Calculated properties

- monoclinic Ag1 Ba1 F4 (space group C2/c): r²SCAN unit cell volume (24 atoms) 391.4 Å³
- rhombohedral Po1 S23 Sn12 (space group R3): HSE06+D3 unit cell volume (hexagonal axes) 2420 Å³, number of formula units Z 3
- orthorhombic Na6 S2 Se2 Zn1 (space group Cmc21): PBEsol unit cell volume (44 atoms) 993.1 Å³, volume per atom 22.57 Å³
- orthorhombic Hf1 Se2 (space group Pnma): HSE06+D3(BJ) unit cell volume (12 atoms) 232.6 Å³, volume per atom 19.38 Å³
- monoclinic Al1 As2 Ga5 P4 (space group Cm): GFN1-xTB (tight binding) unit cell volume 543.2 Å³, number of formula units Z 2
- Cs3HF2 (space group Immm): SevenNet-l3i5 (machine-learned potential) unit cell volume 364.9 Å³, number of atoms in the cell 12, volume per atom 30.41 Å³
- rhombohedral C5 Hf4 Zr1 (space group R-3m): PBE unit cell volume (hexagonal axes) 379.4 Å³, number of atoms in the cell 30
- Cu2GeO4 (space group C2/m): r2SCAN+U unit cell volume 149.1 Å³, number of formula units Z 2
- orthorhombic B1 Ni12 Pt12 (space group Fmmm): r²SCAN unit cell volume (100 atoms) 1301 Å³
- monoclinic Ru3 Sc2 Sn1 (space group C2/m): HSE06 unit cell volume 193.1 Å³, number of formula units Z 2, volume per atom 16.09 Å³
- tetragonal Co1 Ge2 (space group I4/mcm): PET-OMat-S (machine-learned potential) unit cell volume (Z = 4) 170.4 Å³
- Sm(OH)2Cl (space group Pnma): HSE06+D3 unit cell volume 286.8 Å³, number of formula units Z 4